First-principles data

[r²SCAN+rVV10] Ca₄F₂Sb₃Sr₂ (I4/mmm, no. 139): bulk modulus B0 = 47 GPa
[HSE06] Sb3SeBr7 (P3m1): theoretical band gap = 2.33 eV
[LDA (VWN)] GaSe₃Sn (P3̄1m, no. 162): N(E) within ~0.2 eV of EF = 0.093 states/eV per atom
[r2SCAN] AcHHgMg (P4/nmm, no. 129): interband imaginary permittivity ε″ at 0.5 eV = 32, interband imaginary permittivity ε″ at 0.75 eV = 26, interband imaginary permittivity ε″ at 1 eV = 19, interband imaginary permittivity ε″ at 1.25 eV = 9.2, interband imaginary permittivity ε″ at 1.5 eV = 4.6, interband imaginary permittivity ε″ at 2 eV = 18